Simulation summary

Calculations on BaCa₃Se₄ in R3̄m, rhombohedral with r2SCAN+rVV10 yield a total magnetic moment of 0.00 μB per formula unit.

With HSE, we obtain for Ti₂Ag₄Ni₂B in I4/mmm, tetragonal (remark: another spin order may be lower) a magnetic moment of 4.29 μB/formula unit.

With PBE+U, we obtain for Ca₄Ni₂O₇ in Cmce, orthorhombic (remark: another spin order may be lower) a net magnetic moment per f.u. of 2.00 Bohr magnetons.

Calculations on Mg₂VTaN₄ in P2/m, monoclinic with r²SCAN (remark: another spin order may be lower) yield a net magnetic moment of 1.87 μB/formula unit.

With GGA-PBE, we obtain for Ti₂Be₂Al in P4/mbm, tetragonal a net moment of 0.00 μB/formula unit.

With r2SCAN+rVV10, we obtain for Zn₂O(CN₂) in P4/nmm, tetragonal a net moment of 0.00 μB/formula unit.

Calculations on Sr₂PdSn₆ in Cmce, orthorhombic with GGA-PBEsol yield a total magnetic moment of 0.00 μB per formula unit.

With r²SCAN, we obtain for InSn₂Cl₅ in P2₁/c, monoclinic a total spin moment of 0.00 μB per formula unit.

With r2SCAN+U, we obtain for Fe(NH₃)₂PO₄ in Pnma, orthorhombic a magnetic moment per formula unit of 0.00 μB.

Calculations on CeAgZnAs₂ in P3m1, trigonal with r²SCAN (remark: other calculations of this phase find no net moment) yield a net magnetic moment of 1.0 μB per formula unit.

With DFT-LDA, we obtain for Cs₂UZrO₆ in Fm3̄m, cubic a net magnetic moment per f.u. of 0.00 Bohr magnetons.

Calculations on Fe₂CoPt in I4/mmm, tetragonal with LDA+SOC yield a total spin moment of 6.47 μB/formula unit.

Calculations on RuNi₃Cu₄ in Cmm2, orthorhombic with HSE (remark: another spin order may be lower) yield a magnetic moment of 4.22 μB/formula unit.

Calculations on Lu₃Co₂Zn in P4/mmm, tetragonal with PBEsol+SOC (remark: another spin order may be lower) yield a net moment per formula unit of 0.55 μB.

Calculations on KSrTaO₄ in Cmcm, orthorhombic with r²SCAN yield a magnetic moment of 0.00 μB per formula unit.

Calculations on Lu17Ga18ZrO53N in P3m1 with r²SCAN yield a magnetic moment of 0.00 μB per formula unit.

With GGA-PBE, we obtain for Ni3Si2P2 in C2/m a total magnetic moment of 0.00 μB per formula unit.

Calculations on Ba₃ZnNi₂O₆ in C2, monoclinic with HSE (remark: another spin order may be lower) yield a net magnetic moment of 4.00 μB per formula unit.

Calculations on Na₁₂(CN₂)₅ in C2/m, monoclinic with r2SCAN+rVV10 yield a total magnetic moment of 0.00 μB per formula unit.

Calculations on YSn₃Sb₄ in Pm3̄m, cubic with GGA-PBE yield a magnetic moment per formula unit of 0.00 μB.

Calculations on GdIrIn in P6̄2m, hexagonal with r²SCAN yield a net moment per formula unit of 0.00 μB.

Calculations on CsSrI3 in R-3 with r2SCAN+rVV10 yield a total magnetic moment of 0.00 μB/formula unit.

With r²SCAN, we obtain for Fe₃Ni₂ in P4/mmm, tetragonal a net magnetic moment of 9.80 μB/formula unit.

With r²SCAN, we obtain for Fe₃RhN₄ in I4̄2m, tetragonal a magnetic moment of 0.00 μB per formula unit.